Calculated properties

| Formula | Symmetry | Theory | Result |
|---|---|---|---|
| Mg<sub>11</sub>RuW<sub>12</sub>O<sub>48</sub> (magnesium ruthenium tungsten oxide) | P2, No. 3 | r²SCANh | volume of the conventional unit cell (72 atoms) 792.7 Å³ |
| GeSiCSn | I2<sub>1</sub>2<sub>1</sub>2<sub>1</sub>, No. 24 | r²SCAN | unit cell volume 286.9 Å³; number of formula units Z 4; volume per atom 17.93 Å³ |
| ZnGaAlO<sub>4</sub> (zinc gallium aluminum oxide) | I-4, No. 82 | GGA-PBEsol | cell volume (14 atoms) 173.9 Å³; volume per atom 12.42 Å³ |
| BaPbIrGe<sub>2</sub> (barium lead iridium germanide) | I4mm, No. 107 | r²SCAN+rVV10 | unit cell volume (10 atoms) 234.7 Å³ |
| alpha-HfNI | - | HSE06+D3 | volume of the conventional unit cell (6 atoms) 137.2 Å³ |
| RhZn2Ga | P21/m | r²SCAN | conventional cell volume 112.3 Å³; number of atoms in the cell 8 |
| zinc blende MgTe | - | PET-OMAD-S (machine-learned potential) | cell volume (8 atoms) 266.8 Å³ |
| Nb<sub>3</sub>AlCN<sub>3</sub> | Pmm2, No. 25 | GGA-PBE | volume of the conventional unit cell (Z = 1) 83.85 Å³; volume per atom 10.48 Å³ |
| Rh<sub>5</sub>Pb intermetallic | R32, No. 155 | MACE-MPA-0 (machine-learned potential) | volume of the conventional unit cell (hexagonal axes) 276.0 Å³; number of atoms in the cell 18 |
| Ag2SnAs2 | P-3m1 | GGA-PBEsol | cell volume V (Z = 1) 105.1 Å³ |
| LaHfGe (lanthanum hafnium germanide) | P4/nmm, No. 129 | r²SCAN | unit cell volume (Z = 2) 151.5 Å³; volume per atom 25.25 Å³ |
| Ca<sub>3</sub>Ga<sub>2</sub>O<sub>6</sub> (calcium gallium oxide) | P2<sub>1</sub>/c, No. 14 | HSE06 | unit-cell volume (Z = 2) 297.4 Å³; volume per atom 13.52 Å³ |
| Cd<sub>2</sub>Mg<sub>2</sub>SSe<sub>3</sub> | P3m1, No. 156 | GGA-PBEsol | volume of the conventional unit cell 210.3 Å³; number of atoms in the cell 8 |
| AgAuCu3In | P3m1 | GGA-PBEsol | volume of the conventional unit cell 88.03 Å³; number of atoms in the cell 6 |
| NdCr<sub>4</sub>C (neodymium chromium carbide) | Cmmm, No. 65 | GGA-PBE | volume of the unit cell 328.1 Å³; number of atoms in the cell 24; volume per atom 13.67 Å³ |
| MgCd<sub>4</sub>O<sub>5</sub> (magnesium cadmium oxide) | I4/m, No. 87 | r²SCAN | volume of the unit cell 247.4 Å³; number of formula units Z 2 |
| CsAsSe<sub>2</sub> | C2/c, No. 15 | r²SCAN | cell volume V (Z = 16) 2429 Å³ |
| WRh intermetallic | Pmma, No. 51 | GGA-PBEsol | unit-cell volume (4 atoms) 57.76 Å³; volume per atom 14.44 Å³ |
| LaInSeS | Pm | MACE-MPA-0 (machine-learned potential) | unit cell volume 103.9 Å³; number of atoms in the cell 4; volume per atom 25.98 Å³ |
| TeSeO<sub>6</sub> | P6/mmm, No. 191 | LDA | unit-cell volume (Z = 3) 318.5 Å³; volume per atom 13.27 Å³ |
| LaPtCu<sub>4</sub> intermetallic | P-6m2, No. 187 | HSE06 | unit cell volume 99.84 Å³; number of formula units Z 1; volume per atom 16.64 Å³ |
| MnFe<sub>4</sub>Ga intermetallic | P3m1, No. 156 | r²SCAN | cell volume (6 atoms) 72.24 Å³ |
| Ag<sub>3</sub>CuCl<sub>4</sub> (silver copper chloride) | I-42m, No. 121 | MACE-MPA-0 (machine-learned potential) | cell volume (Z = 2) 413.1 Å³; volume per atom 25.82 Å³ |
| Tl<sub>4</sub>MoO<sub>5</sub> (thallium molybdenum oxide) | P2<sub>1</sub>, No. 4 | r²SCAN | unit cell volume (Z = 2) 489.4 Å³ |